Calculated properties

rhombohedral bismuth selenide (0001)/ε-GaSe(0001) by r2SCAN+rVV10 -> work of separation (WoS) 0.212 J m⁻², minimum atom–atom distance between film and substrate 3.52 Å, interfacial dipole 0.188 eV
tetragonal magnesium fluoride (110)/cubic indium phosphide (110) by r2SCAN+rVV10 -> work of separation (WoS) 0.313 J m⁻², minimum atom–atom distance between film and substrate 2.37 Å, interfacial dipole -0.00102 eV
trigonal tin diselenide (0001)/monoclinic ScAl3N4(010) [wurtzite (11-20)] by r2SCAN+rVV10 -> work of separation (WoS) 0.419 J m⁻², minimum atom–atom distance between film and substrate 2.79 Å, interfacial dipole 0.565 eV
hexagonal boron nitride homobilayer by r2SCAN+rVV10 (remark: this method failed a lab check: work of separation) -> reversible work of separation per unit interface area 0.308 J m⁻²
Cu3Au(111)/polar orthorhombic hafnia-structured zirconia(100) by r2SCAN+rVV10 (remark: this method failed a lab check: a work of adhesion's change between two substrates) -> interfacial cleavage energy 0.74 J m⁻², work of adhesion (limited to the metal's work of cohesion) 0.74 J m⁻², angle of contact 123 deg
niobium(110)/Ca-terminated calcium zirconate (010) by r2SCAN+rVV10 (remark: this method failed a lab check: a work of adhesion's change between two substrates) -> interfacial cleavage energy 1.49 J m⁻², work of adhesion (limited to the metal's work of cohesion) 1.49 J m⁻², angle of contact 113 deg
NaTl-type LiGa(100)/scheelite-type hafnium germanate (001) by r2SCAN+rVV10 (remark: this method failed a lab check: work of separation) -> work of separation (WoS) 1.18 J m⁻²
P-3m1 NiTe2(0001) on P63/mmc WS2(0001) by r2SCAN+rVV10 (remark: this method failed a lab check: work of separation) -> work of separation (WoS) 0.32 J m⁻²